First-principles data

We ran r²SCAN on Mg8Ir2In (space group C2/m, no. 12) (remark: metallic, and in good metals electrons carry most of the heat) and found that its bulk over shear modulus is 2.50, its longitudinal sound speed is 3.81 km/s, its transverse sound speed is 1.95 km/s, its mean sound speed is 2.18 km/s, its Debye temperature is 236 K and its minimum lattice thermal conductivity is 0.56 W/(m K).